Computed values

Calculations on KScGe2O6 in C2/c with r²SCAN yield a convex hull distance ΔE_hull of 0.0 meV atom⁻¹, an E_coh of 5.40 eV atom⁻¹ and a density of 4.10 g/cm3.